DFT-r2SCAN gives Ca3N8Nb3Ta (#166) a bare intraband plasma frequency ħω_p of 3.50 eV, a smallest principal Drude plasma energy ħω_p of 2.69 eV, a first (lowest) plasmon energy of 1.38 eV, an energy width of the transparent range above the plasmon of 0.54 eV, a total solar absorptance of an opaque surface of 64 % and a daylight transmittance of a 10 nm film of 59 %.
DFT-r2SCAN predicts that B2Be3N2O3 (#160) has a volume of 6.4 Å^3/atom.
DFT-r2SCAN gives Li2YPuS4 (P2/m) an yttrium 4d occupation number per atom of 1.7, a plutonium 6d occupation number per atom of 2.1, a plutonium 5f occupation number per atom of 5.3, an occupied Pu 5f band centre relative to the VBM of -0.75 eV, a sulfur 3p occupation number per atom of 4.8 and an occupied S 3p band centre relative to the VBM of -3.06 eV.
r2SCAN+rVV10 gives a-Se65Ge29Te6 (remark: a learned potential made the glass) a density ρ of 4.297 g/cm3, a Young modulus of 16.112 GPa, a mean coordination number ⟨r⟩ of 2.590, a bond length (mean) of 2.401 Å and a formation energy of -0.166 eV per atom.
r2SCAN+rVV10 predicts that NbSe3 (P21/m) has an E_exfol of 23.8 meV Å⁻², a layer exfoliation energy (ΔE_exf) of 55 meV atom⁻¹, a N(E_F) of the monolayer of 0.16 per eV per atom, a monolayer work function of 4.76 eV and a monolayer thickness between outermost atomic centers of 7.93 Å.
r2SCAN+rVV10 gives r-BN (R3m) a root-mean-square displacement of B along one axis at 0 K of 0.052 Å and a root-mean-square displacement of N along one axis at 0 K of 0.052 Å.
r2SCAN + SOC gives hole transport in AlCa6N5 (#193) (remark: The undoped crystal's own electrons and holes change the coefficient by 10 μV/K or more up to 10¹⁹ per cm³ at 900 K, and the second set's often at heavier doping and lower temperature too. Those values, of which some even have their sign reversed, hang on the gap, and on giving electrons and holes the same relaxation time. r2SCAN usually makes a gap too narrow) a peak thermoelectric power factor per relaxation time at 300 K of 9.9 ×10¹⁰ W/(m K² s), a peak thermoelectric power factor per relaxation time at 600 K of 14 ×10¹⁰ W/(m K² s) and a peak thermoelectric power factor per relaxation time at 900 K of 15 ×10¹⁰ W/(m K² s).
HSE06+D3 gives B2 rhodium aluminide (#221) a volume of 12.6 Å^3/atom.
r2SCAN+U predicts that MgO5PV (#2) has a vanadium 3d occupation number per atom of 3.1, an occupied V 3d band centre relative to the VBM of -2.55 eV, a phosphorus 3p occupation number per atom of 1.0, an occupied P 3p band centre relative to the VBM of -7.97 eV, an oxygen 2p occupation number per atom of 5.1 and an occupied O 2p band centre relative to the VBM of -5.29 eV.
r2SCAN+rVV10 predicts that BaGeP2 (#122) has an in-plane (ab) hole effective mass of 0.64 m0 and a m_h* (∥ c) of 0.27 m0.
r2SCAN with HSE06 band edges predicts that a ruthenium vacancy in ruthenium sesquisilicide (#60) (4c site (0, 0.04, 0.25), most favorable growth conditions for this defect) (remark: further charges may be stable) has a formation energy at the VBM for charge state +2 of 1.10 eV, a formation energy at the VBM for charge state 0 of 2.31 eV and a formation energy at the VBM for charge state -2 of 3.55 eV.
BEEF-vdW, on RPBE's structures gives the (111) surface of Ni (Fm-3m) (slab: large) a H adsorption energy (BEEF-vdW) of -0.31 eV, an adsorption energy ΔE_ads of CO calculated with the BEEF-vdW functional of -1.507 eV and a BEEF-vdW adsorption energy difference E_ads(H) − E_ads(CO) of 1.20 eV.
DFT-r2SCAN gives Ti3Ta3Sn2 (Pmm2) an energy span of the magnon dispersion of 383 meV.
DFT-r2SCAN gives GaGe2 (#141) a total magnetic moment per atom of 0.00 μB per atom.
DFT-r2SCAN gives CsPt(SO4)2 (P-1) (at 300 K) a cubic force at classical thermal amplitudes (% of harmonic) of 14.
r2SCAN+rVV10 and r2SCAN gives PdS3Si (#12) a strongest infrared line wavenumber of 449 cm-1, an IR intensity of the most intense mode of 581 km/mol, a ΣI_IR of 1201 km/mol and a highest infrared-active longitudinal optical mode frequency of 582 cm-1.
DFT-r2SCAN gives Si4Ti2W3 (#14) a DOS at the Fermi level of 0.58 per eV per atom.
DFT-r2SCAN gives La2NO (#166) an interband part of Im ε(ω) at a photon energy of 0.5 eV of 0.95, an interband part of Im ε(ω) at a photon energy of 0.75 eV of 1.0, an interband part of Im ε(ω) at a photon energy of 1 eV of 0.63, an interband part of Im ε(ω) at a photon energy of 1.25 eV of 0.34, an interband part of Im ε(ω) at a photon energy of 1.5 eV of 0.18 and an interband part of Im ε(ω) at a photon energy of 2 eV of 0.06.
r2SCAN shifted to the HSE06 gap gives B5CdLaO10 (#14) a zero-frequency electronic refractive index of 1.75, an ε_inf of 3.07, a refractive index at a wavelength of 589 nm of 1.77, a long-wavelength Δn of 0.031, an optical anisotropy Δn (589 nm) of 0.033 and an Abbe number (ν_d) of 68.
r2SCAN+U gives CoAl3O6 (R3) a Pugh's ductility index (B/G) of 1.58, a longitudinal acoustic velocity of 10.2 km s⁻¹, a transverse wave speed c_T of 5.98 km s⁻¹, a mean sound velocity v_m of 6.63 km s⁻¹, a Debye temperature θ_D of 967 K and an amorphous limit of the lattice thermal conductivity of 3.0 W/mK.
DFT-r2SCAN predicts that AgGa5S8 (#111) has a total magnetic moment per atom of 0.00 μB per atom.
DFT-r2SCAN gives Cm6HfO12 (#148) an average phonon wavenumber of 266 cm-1, a first-moment Debye temperature of 511 K, a largest gap in the phonon spectrum of 145 cm-1, a ZPE of 49.5 meV atom⁻¹ and a specific heat c_v at 298 K of 0.218 J/(g K).
DFT-r2SCAN predicts that A15 GeMo3 has a bare intraband plasma frequency ħω_p of 5.83 eV, a total solar absorptance of an opaque surface of 38 %, a daylight transmittance of a 10 nm film of 12 % and an interband ε_2 averaged over 800–2500 nm of 36.
DFT-r2SCAN gives NdPt4Ge12 (Im-3) a Fermi-level density of states g(E_F) in the presence of SOC of 0.54 per eV per atom.
r2SCAN+U+rVV10 gives thallium manganese chloride (#62) a convex hull distance ΔE_hull of 0.0 meV atom⁻¹, a density ρ of 4.93 g/cm3 and a heat of formation with spin-orbit effects included of -1.444 eV per atom. Experimentally, TlMnCl3 (phase not stated) has a density of 4.76 g/cm³ (immersion in toluene).
PET-OMAD-S (machine-learned potential) gives AlGaSrZn2 (#44) a lowest optical phonon frequency at Γ (imaginary shown as negative) of 91.99 cm-1.
r2SCAN+U predicts that CuMgO8Se2 (#14) has a volume of 12.6 Å^3/atom.
DFT-r2SCAN predicts that Ca3N8NbTa3 (#166) has a mean atoms-in-molecules (AIM) basin volume for Ca of 11.6 Å3, a mean atoms-in-molecules (AIM) basin volume for Ta of 10.4 Å3, a mean atoms-in-molecules (AIM) basin volume for Nb of 9.9 Å3 and a mean atoms-in-molecules (AIM) basin volume for N of 14.2 Å3.
DFT-r2SCAN predicts that V12WGe3 (Pmmm) has a R at λ = 450 nm of 59 %, a R at λ = 550 nm of 59 %, a R at λ = 633 nm of 61 % and a R at λ = 650 nm of 62 %.
HSE12 gives a (001)-oriented AuNi6Zn5 surface (#10) (18.7 Å thin film) a DOS within ~0.2 eV of E_F of 0.221 states/eV per atom.
DFT-r2SCAN gives BiCa3O6 (#148) a Ca 3d contribution to N(E_F) in states per eV per Ca atom of 0.069, a Bi 6s contribution to N(E_F) in states per eV per Bi atom of 0.002, a Bi 6p contribution to N(E_F) in states per eV per Bi atom of 0.005 and an O 2p contribution to N(E_F) in states per eV per O atom of 1.06.
DD-RSH-CAM gives an interstitial palladium atom in β-silicon nitride a (-1/-2) charge transition level above the VBM of 6.07 eV and a (-1/-2) charge transition level below the CBM of 0.85 eV.